Simulation summary

Compound, Space group, Theory, Result
monoclinic Sn2Mg2Rb3Cs, Pm, r²SCAN, energy above the hull (EAH) 3 meV per atom; cohesion energy 1.84 eV/atom; calculated density 3.15 g/cm³; heat of formation with spin-orbit effects included -0.236 eV/atom
monoclinic VPtSe4, Cm, r2SCAN+rVV10, energy above the hull (EAH) 49 meV per atom; cohesion energy 4.24 eV/atom; calculated density 7.22 g/cm³; heat of formation with spin-orbit effects included -0.596 eV/atom
BaCuPuSe3, Cmcm, r2SCAN+rVV10, energy above the hull (EAH) 0.0 meV per atom; cohesion energy 4.75 eV/atom; calculated density 7.18 g/cm³; heat of formation with spin-orbit effects included -1.702 eV/atom
monoclinic CsP2IO8, C2/m, r²SCAN, energy above the hull (EAH) 29 meV per atom; cohesion energy 4.30 eV/atom; calculated density 3.76 g/cm³; heat of formation with spin-orbit effects included -1.676 eV/atom
RaAc2F8, C2/m, r²SCAN, energy above the hull (EAH) 52 meV per atom; cohesion energy 5.80 eV/atom; calculated density 7.10 g/cm³; heat of formation with spin-orbit effects included -4.383 eV/atom
orthorhombic PaAgTlTe3, Cmcm, r2SCAN+rVV10, energy above the hull (EAH) 0.0 meV per atom; cohesion energy 4.01 eV/atom; calculated density 8.01 g/cm³; heat of formation with spin-orbit effects included -0.668 eV/atom
monoclinic MgSrGe2O6, C2/c, r²SCAN, energy above the hull (EAH) 0.0 meV per atom; cohesion energy 5.29 eV/atom; calculated density 4.68 g/cm³
K2Zn(H2P2O7)2·2H2O, P-1, r²SCAN, energy above the hull (EAH) 0.0 meV per atom; cohesion energy 4.48 eV/atom; calculated density 2.48 g/cm³
orthorhombic HfInCuS4, Imma, r²SCAN, energy above the hull (EAH) 26 meV per atom; cohesion energy 4.61 eV/atom; calculated density 5.59 g/cm³; heat of formation with spin-orbit effects included -1.111 eV/atom
pseudo-hollandite Cr5RbSe8, -, r²SCAN, energy above the hull (EAH) 0.0 meV per atom; cohesion energy 3.70 eV/atom; calculated density 5.25 g/cm³
Rb2GeOSe2, P-1, r2SCAN+rVV10, energy above the hull (EAH) 0.0 meV per atom; cohesion energy 3.70 eV/atom; calculated density 3.83 g/cm³
KNaIn2Cl8, I-4, r2SCAN+rVV10, energy above the hull (EAH) 38 meV per atom; cohesion energy 3.18 eV/atom; calculated density 2.94 g/cm³
K2Cu(SeO3)2, C2/m, r²SCAN, energy above the hull (EAH) 0.0 meV per atom; cohesion energy 3.78 eV/atom; calculated density 3.94 g/cm³
hexagonal KSrCO3F, P-6m2, r²SCAN, energy above the hull (EAH) 8 meV per atom; cohesion energy 5.41 eV/atom; calculated density 3.04 g/cm³
monoclinic PtLa3Sr, P21/m, r²SCAN, energy above the hull (EAH) 86 meV per atom; cohesion energy 4.33 eV/atom; calculated density 6.14 g/cm³; heat of formation with spin-orbit effects included -0.469 eV/atom
trigonal FeYPoO6, P-31c, r2SCAN+U, energy above the hull (EAH) 56 meV per atom; calculated density 6.32 g/cm³; heat of formation with spin-orbit effects included -1.858 eV/atom
monoclinic Ca2GeP2, P21/c, r²SCAN, energy above the hull (EAH) 60 meV per atom; cohesion energy 3.93 eV/atom; calculated density 3.14 g/cm³